First-principles data

ordered Cu2Si0.5Ge0.5Te3 [Cm] by HSEsol → volume of the unit cell (24 atoms) 617.4 Å³
K2RbCl3 [I4/mmm] by PET-MAD-S 1.6+D3(BJ) (machine-learned potential) → unit cell volume 384.3 Å³, number of atoms in the cell 12
CaYGe2 [Amm2] by BEEF-vdW → cell volume V 191.0 Å³, number of formula units Z 2, volume per atom 23.88 Å³
BaMgIn2Ge [Imm2] by r2SCAN → volume of the conventional unit cell (10 atoms) 275.2 Å³
Hf4TiSe10 [C2/m] by PET-MAD-S 1.6+D3(BJ) (machine-learned potential) → conventional cell volume 733.8 Å³, number of formula units Z 2
Rb2ClBr [P4/mmm] by PBEsol → volume of the unit cell 150.9 Å³, number of formula units Z 1, volume per atom 37.72 Å³
Ni9AuSn2 [P4/mmm] by SevenNet-l3i5 (machine-learned potential) → cell volume V (12 atoms) 154.1 Å³
ScRhSe [F-43m] by MACE-MPA-0 (machine-learned potential) → volume of the conventional unit cell (12 atoms) 228.4 Å³
Cu6Au3Ge [P21/m] by r2SCAN → unit cell volume 276.0 Å³, number of formula units Z 2
Bi2FeTe5 [P1] by r²SCAN+rVV10 → volume of the unit cell 1612 Å³, number of formula units Z 6
alpha-HfNBr by PBE+D3(BJ) → volume of the unit cell (Z = 2) 125.8 Å³
MgLa2Cu3Al4 [P-4m2] by PET-OMAD-S (machine-learned potential) (remark: doubtful: it relaxed to a cell whose proportions differ from the given one's by over 8%) → cell volume V (10 atoms) 192.0 Å³
InGaAl4N2P4 [Cm] by r2SCAN → volume of the unit cell 420.3 Å³, number of formula units Z 2, volume per atom 17.51 Å³
ordered Sn0.75Ge0.25Te0.125Se0.875 [I4/mmm] by PET-OMAD-S (machine-learned potential) → conventional cell volume 822.5 Å³, number of atoms in the cell 32, volume per atom 25.70 Å³
Zn5Al [P4/mmm] by r2SCAN → cell volume 87.84 Å³, number of atoms in the cell 6
MgAu2SnS4 [P-42m] by LDA → volume of the unit cell 182.2 Å³, number of atoms in the cell 8
Sr2CrUO6 [P21/c] by r2SCAN → cell volume V 269.8 Å³, number of atoms in the cell 20
GdSH [P4/nmm] by PBEsol → cell volume V (Z = 2) 91.22 Å³
Zr2N2O [I4/mmm] by PET-MAD-S 1.6 (machine-learned potential) → unit cell volume (10 atoms) 178.1 Å³
AgCuO2 [C2/m] by r2SCAN → unit-cell volume (Z = 2) 99.52 Å³, volume per atom 12.44 Å³
chalcopyrite ZnSnN2 by BLYP+U → cell volume (16 atoms) 228.1 Å³, volume per atom 14.26 Å³
Sr2Li2TiSe5 [C2/m] by SevenNet-l3i5 (machine-learned potential) → unit-cell volume (Z = 2) 486.8 Å³
Y2NiPdAs2 [Pmc21] by r2SCAN → cell volume (12 atoms) 229.5 Å³
Hf2MnCo4Sn [Fd-3m] by r2SCAN → unit-cell volume (128 atoms) 1848 Å³